{"formula": "BaBr2CEuN2", "sg": "Cm", "xc": "r2SCAN shifted to the HSE06 gap", "E_onset (direct absorption, α = 1/μm) [eV]": 3.37, "theoretical energy difference ΔE (absorption onset minus band gap) [eV]": 0.26, "E_onset (direct absorption, α = 10/μm) [eV]": 3.55, "direct absorption coefficient at 589 nm [per μm]": 0.00, "η_max of an ideal 0.5 μm thick solar cell (direct transitions only) [%]": 1.8}
{"formula": "Ca2La4O18Ti5", "sg": "R-3m", "xc": "r2SCAN shifted to the HSE06 gap", "E_onset (direct absorption, α = 1/μm) [eV]": 4.10, "theoretical energy difference ΔE (absorption onset minus band gap) [eV]": 0.22, "E_onset (direct absorption, α = 10/μm) [eV]": 4.52, "direct absorption coefficient at 589 nm [per μm]": 0.00, "η_max of an ideal 0.5 μm thick solar cell (direct transitions only) [%]": 0.0}